{"compound": "Ba2ZnZrS5", "space_group": "Cmc21", "method": "HSE06+SOC", "undoped Seebeck coefficient with scattering by density of states (900 K) [μV/K]": -951}
{"compound": "Zn2Si2SbAs3", "space_group": "C2", "method": "r²SCAN+SOC", "remark": "The undoped crystal's own electrons and holes change the coefficient by 10 μV/K or more up to 10¹⁸ per cm³ at 900 K, and the second set's often at heavier doping and lower temperature too. Those values hang on the gap, and on giving electrons and holes the same relaxation time. r2SCAN usually makes a gap too narrow. HSE06 gives these bands a gap of 1.29 eV", "undoped Seebeck coefficient with scattering by density of states (600 K) [μV/K]": -627, "undoped Seebeck coefficient with scattering by density of states (900 K) [μV/K]": -390}
{"compound": "stannite Cu2HgSiTe4", "space_group": "I-42m", "method": "r²SCAN+SOC", "remark": "The undoped crystal's own electrons and holes change the coefficient by 10 μV/K or more up to 10¹⁸ per cm³ at 300 K, up to 10¹⁹ at 600 K and up to 10²⁰ at 900 K, and the second set's often at heavier doping and lower temperature too. Those values, of which some even have their sign reversed, hang on the gap, and on giving electrons and holes the same relaxation time. r2SCAN usually makes a gap too narrow. HSE06 gives these bands a gap of 0.65 eV", "undoped Seebeck coefficient with scattering by density of states (300 K) [μV/K]": -276, "undoped Seebeck coefficient with scattering by density of states (600 K) [μV/K]": -178, "undoped Seebeck coefficient with scattering by density of states (900 K) [μV/K]": -142}
{"compound": "Ag1 As3 Sn2", "space_group": "Cc, no. 9", "method": "r²SCAN+SOC", "remark": "The undoped crystal's own electrons and holes change the coefficient by 10 μV/K or more up to 10¹⁹ per cm³ at 300 K, up to 10²⁰ at 600 K and up to 10²⁰ at 900 K, and the second set's often at heavier doping and lower temperature too. Those values, of which some even have their sign reversed, hang on the overlap, and on giving electrons and holes the same relaxation time. r2SCAN can close a real gap. HSE06 gives these bands a gap of 0.04 eV", "undoped Seebeck coefficient with scattering by density of states (300 K) [μV/K]": -35, "undoped Seebeck coefficient with scattering by density of states (600 K) [μV/K]": -43, "undoped Seebeck coefficient with scattering by density of states (900 K) [μV/K]": -49}
{"compound": "Ga2 Ru1", "space_group": "Fddd, no. 70", "method": "HSE06+SOC", "undoped Seebeck coefficient with scattering by density of states (600 K) [μV/K]": 450, "undoped Seebeck coefficient with scattering by density of states (900 K) [μV/K]": 291}
{"compound": "Hg3 Mg1 Te4", "space_group": "I-42m, no. 121", "method": "HSE06+SOC", "undoped Seebeck coefficient with scattering by density of states (300 K) [μV/K]": -871, "undoped Seebeck coefficient with scattering by density of states (600 K) [μV/K]": -424, "undoped Seebeck coefficient with scattering by density of states (900 K) [μV/K]": -277}
{"compound": "Ca1 Ge1 Mg1", "space_group": "Pnma, no. 62", "method": "HSE06+SOC", "undoped Seebeck coefficient with scattering by density of states (300 K) [μV/K]": 406, "undoped Seebeck coefficient with scattering by density of states (600 K) [μV/K]": 196, "undoped Seebeck coefficient with scattering by density of states (900 K) [μV/K]": 125}
{"compound": "Cd1 O4 Pd3", "space_group": "Pm-3n, no. 223", "method": "r²SCAN+SOC", "remark": "The undoped crystal's own electrons and holes change the coefficient by 10 μV/K or more up to 10²⁰ per cm³ at 300 K, up to 10²¹ at 600 K and up to 10²¹ at 900 K, and the second set's often at heavier doping and lower temperature too. Those values, of which some even have their sign reversed, hang on the overlap, and on giving electrons and holes the same relaxation time. r2SCAN can close a real gap", "undoped Seebeck coefficient with scattering by density of states (300 K) [μV/K]": 4, "undoped Seebeck coefficient with scattering by density of states (600 K) [μV/K]": -43, "undoped Seebeck coefficient with scattering by density of states (900 K) [μV/K]": -60}
{"compound": "Ba8 Bi4 O17", "space_group": "P1, no. 1", "method": "r²SCAN+SOC", "remark": "The undoped crystal's own electrons and holes change the coefficient by 10 μV/K or more up to 10¹⁸ per cm³ at 900 K, and the second set's often at heavier doping and lower temperature too. Those values hang on the gap, and on giving electrons and holes the same relaxation time. r2SCAN usually makes a gap too narrow. HSE06 gives these bands a gap of 1.60 eV", "undoped Seebeck coefficient with scattering by density of states (600 K) [μV/K]": -53, "undoped Seebeck coefficient with scattering by density of states (900 K) [μV/K]": -3}
{"compound": "Se4 Sn1 Y2", "space_group": "C2/m, no. 12", "method": "r²SCAN+SOC", "remark": "The undoped crystal's own electrons and holes change the coefficient by 10 μV/K or more up to 10¹⁸ per cm³ at 900 K, and the second set's often at heavier doping and lower temperature too. Those values hang on the gap, and on giving electrons and holes the same relaxation time. r2SCAN usually makes a gap too narrow. HSE06 gives these bands a gap of 1.20 eV", "undoped Seebeck coefficient with scattering by density of states (600 K) [μV/K]": 387, "undoped Seebeck coefficient with scattering by density of states (900 K) [μV/K]": 246}
{"compound": "As1 Ca4 O1 P1", "space_group": "I4mm, no. 107", "method": "r²SCAN+SOC", "undoped Seebeck coefficient with scattering by density of states (900 K) [μV/K]": -837}
{"compound": "Ba1 Cu1 La1 Se1 Te2", "space_group": "Cmcm, no. 63", "method": "r²SCAN+SOC", "remark": "The undoped crystal's own electrons and holes change the coefficient by 10 μV/K or more up to 10¹⁸ per cm³ at 900 K, and the second set's often at heavier doping and lower temperature too. Those values hang on the gap, and on giving electrons and holes the same relaxation time. r2SCAN usually makes a gap too narrow. HSE06 gives these bands a gap of 1.22 eV", "undoped Seebeck coefficient with scattering by density of states (600 K) [μV/K]": -474, "undoped Seebeck coefficient with scattering by density of states (900 K) [μV/K]": -411}
{"compound": "molybdenum trioxide", "space_group": "Pc, no. 7", "method": "r²SCAN+SOC", "undoped Seebeck coefficient with scattering by density of states (900 K) [μV/K]": -613}